crystal, symmetry, system, method, result
SrPdCuSb2, P4/nmm, 121Sb Mössbauer spectrum, r2SCAN, mean IS (vs. InSb) 0.09 mm/s
LaYMn2Os2P4, C222, -, HSE06, lowest zone-center optical phonon frequency (negative if imaginary) 92.56 cm^-1